Crystal; Symmetry; Case; Theory; Result
ordered Mg₀.₅Hg₀.₅S; Pmc2₁; calculated at 300 K; DFT-r2SCAN; "lattice thermal conductivity within one 100 nm grain (a) 2.4 W/(m K); lattice thermal conductivity within one 100 nm grain (b) 0.66 W/(m K); lattice thermal conductivity within one 100 nm grain (c) 0.96 W/(m K)"
IrBe; P-6m2; -; DFT-r2SCAN; bulk modulus 254 GPa